* Cs2AgCeBr6 [Fm-3m]: HSE06 calculated electronic band gap 4.65 eV
* Ca3Mg2Sb4 [C2/m]: r2SCAN+rVV10 calculated electronic band gap 0.00 eV
* ZrS3 [P21/m]: G0W0 with spin-orbit coupling calculated electronic band gap 2.26 eV [observed: optical gap = 2.2 eV (ZrSe3 type, optical absorption)]
* Zr2N [P-3m1]: HSE06 calculated electronic band gap 0.00 eV